Simulation summary

[r2SCAN+rVV10] BaY2Se4 in #62: isochoric heat capacity (50 K) = 69.3 J/(mol K), isochoric heat capacity (100 K) = 130.2 J/(mol K), isochoric heat capacity (200 K) = 161.0 J/(mol K), isochoric heat capacity (298 K) = 168.7 J/(mol K), isochoric heat capacity (600 K) = 172.9 J/(mol K), isochoric heat capacity (1000 K) = 174.3 J/(mol K)
[DFT (r2SCAN)] PaSc3Ru3 in R3m: energy above hull = 0.0 meV/atom, cohesive energy = 5.95 eV/atom, states at Fermi level = 0.41 per eV per atom, unenhanced Sommerfeld coefficient = 6.72 mJ/(mol K²), density = 8.32 g/cm³, formation energy with spin-orbit coupling = -0.619 eV/atom
[r2SCAN+U] Fe4O3F5 in #63: isochoric heat capacity (50 K) = 30 J/(mol K), isochoric heat capacity (100 K) = 103 J/(mol K), isochoric heat capacity (200 K) = 200 J/(mol K), isochoric heat capacity (298 K) = 244 J/(mol K), isochoric heat capacity (600 K) = 283 J/(mol K), isochoric heat capacity (1000 K) = 293 J/(mol K)
[DFT (r2SCAN)] AgGeSiP3 in Cm: isochoric heat capacity (50 K) = 31.8 J/(mol K), isochoric heat capacity (100 K) = 66.6 J/(mol K), isochoric heat capacity (200 K) = 111.0 J/(mol K), isochoric heat capacity (298 K) = 129.0 J/(mol K), isochoric heat capacity (600 K) = 144.0 J/(mol K), isochoric heat capacity (1000 K) = 147.6 J/(mol K)
[PBEsol+DMFT at 600 K with a fixed double counting] TiV4NiGa2 in #115, double counting: fixed, bands: pbesol, kelvin: 600: magnetic ions' share of the states at the poorer edge of the gap by DMFT, taken as 0 if there is no gap or a wide band sets it = 0.00 %, electronic heat capacity coefficient by DMFT = 26.4 mJ/(mol K²)
[PBEsol+DMFT at 600 K with a fixed double counting] BaNiSn3 in I4mm: magnetic ions' share of the states at the poorer edge of the gap by DMFT, taken as 0 if there is no gap or a wide band sets it = 0.00 %, electronic heat capacity coefficient by DMFT = 4.75 mJ/(mol K²)
[PBEsol+DMFT] Sc2NbZn in #123: electronic heat capacity coefficient γ = 9.224 mJ/(mol K²)
[r2SCAN, quasi-harmonic to first order, at constant pressure, with the electrons' part, if any] AcAlO3 in Pm-3m: heat capacity at constant pressure at 300 K by r2SCAN = 97.5 J/(mol K)
[DFT (r2SCAN)] Ca2Au2AsP in P-6m2: energy above hull = 9 meV/atom, cohesive energy = 3.87 eV/atom, states at Fermi level = 0.03 per eV per atom, unenhanced Sommerfeld coefficient = 0.42 mJ/(mol K²), density = 7.43 g/cm³, formation energy with spin-orbit coupling = -1.005 eV/atom
[DFT (r2SCAN)] Ta2GaB in #194: energy above hull = 72 meV/atom, cohesive energy = 6.78 eV/atom, states at Fermi level = 0.21 per eV per atom, unenhanced Sommerfeld coefficient = 2.00 mJ/(mol K²), density = 12.38 g/cm³, formation energy with spin-orbit coupling = -0.550 eV/atom
[r2SCAN+rVV10] amorphous Si–N–H (46 at.% Si, 40 at.% N and 14 at.% H, ρ = 2.864 g/cm³) (remark: a learned potential made the glass): vibrational entropy at 300 K = 1.26 k_B per atom, zero-point energy = 121 meV/atom
[DFT (r2SCAN)] NiZn8 in I4/mmm: energy above hull = 71 meV/atom, cohesive energy = 1.88 eV/atom, states at Fermi level = 0.22 per eV per atom, unenhanced Sommerfeld coefficient = 4.59 mJ/(mol K²), density = 8.06 g/cm³
[r2SCAN+rVV10] BaLa2Se4 in Pnma: vibrational entropy (50 K) = 44.1 J/(mol K), vibrational entropy (100 K) = 121.8 J/(mol K), vibrational entropy (200 K) = 228.2 J/(mol K), vibrational entropy (298 K) = 295.4 J/(mol K), vibrational entropy (600 K) = 415.8 J/(mol K), vibrational entropy (1000 K) = 504.0 J/(mol K)
[PET-OMAD-S (machine-learned potential)] SiO2 in C2221, at 6 GPa: lowest optical phonon at the zone centre (negative if imaginary) = 55.20 cm⁻¹, mean linear thermal expansion coefficient at 300 K = 2.686 10⁻⁶/K, mean Grüneisen parameter at 300 K = 0.189, heat capacity at constant pressure at 300 K = 44.46 J/(mol K), entropy at 298.15 K = 43.62 J/(mol K) [lab value: SiO2 (amorphous) at ambient pressure: linear thermal expansion coefficient = 0.55 10⁻⁶/K (bulk); SiO2 (quartz, P3121) at ambient pressure: Grüneisen parameter = 0.68; SiO2 (tridymite) at ambient pressure: heat capacity = 44.4 J/(mol K) (298 K), standard entropy = 43.93 J/(mol K) (298 K)]
[DFT (r2SCAN)] SrAu2Al2 in #129: vibrational entropy (50 K) = 33.5 J/(mol K), vibrational entropy (100 K) = 81.0 J/(mol K), vibrational entropy (200 K) = 150.0 J/(mol K), vibrational entropy (298 K) = 196.0 J/(mol K), vibrational entropy (600 K) = 281.0 J/(mol K), vibrational entropy (1000 K) = 344.0 J/(mol K)
[PBEsol+DMFT] WC-type MoC: electronic heat capacity coefficient γ = 1.024 mJ/(mol K²) [lab value: MoC (phase not stated): Sommerfeld coefficient = 4.4 mJ/(mol K²) (nearly stoichiometric, composition closest to 1:1)]
[DFT (r2SCAN)] Ti4BBi in #11: energy above hull = 104 meV/atom, cohesive energy = 4.86 eV/atom, states at Fermi level = 0.70 per eV per atom, unenhanced Sommerfeld coefficient = 9.90 mJ/(mol K²), density = 6.93 g/cm³, formation energy with spin-orbit coupling = -0.304 eV/atom
[DFT (r2SCAN)] Zn4SeS3 in #215: isochoric heat capacity (50 K) = 51.2 J/(mol K), isochoric heat capacity (100 K) = 109.6 J/(mol K), isochoric heat capacity (200 K) = 164.8 J/(mol K), isochoric heat capacity (298 K) = 182.4 J/(mol K), isochoric heat capacity (600 K) = 195.2 J/(mol K), isochoric heat capacity (1000 K) = 197.6 J/(mol K)
[DFT (r2SCAN)] NbVPt6 in #123: energy above hull = 36 meV/atom, cohesive energy = 6.24 eV/atom, states at Fermi level = 0.46 per eV per atom, unenhanced Sommerfeld coefficient = 8.56 mJ/(mol K²), density = 17.79 g/cm³, formation energy with spin-orbit coupling = -0.569 eV/atom
[DFT (r2SCAN)] VMn2Fe in F-43m: energy above hull = 121 meV/atom, cohesive energy = 3.95 eV/atom, states at Fermi level = 0.97 per eV per atom, unenhanced Sommerfeld coefficient = 9.12 mJ/(mol K²), density = 6.55 g/cm³
[DFT (r2SCAN)] La2Ni4AlSi3 in #115: energy above hull = 15 meV/atom, cohesive energy = 5.14 eV/atom, states at Fermi level = 0.68 per eV per atom, unenhanced Sommerfeld coefficient = 16.0 mJ/(mol K²), density = 6.33 g/cm³
[DFT (r2SCAN)] Y2NiPt3Ga2 in #156: energy above hull = 51 meV/atom, cohesive energy = 5.44 eV/atom, states at Fermi level = 0.49 per eV per atom, unenhanced Sommerfeld coefficient = 9.28 mJ/(mol K²), density = 11.01 g/cm³, formation energy with spin-orbit coupling = -0.966 eV/atom
[r2SCAN+rVV10, quasi-harmonic to first order, at constant pressure, with the electrons' part, if any] Li3P in Fm-3m: heat capacity at constant pressure at 300 K by r2SCAN = 88.0 J/(mol K)
[PBEsol+DMFT] CoBiS in #31, (010) in-plane biaxial strain of +0.75%: electronic heat capacity coefficient γ = 3.078 mJ/(mol K²)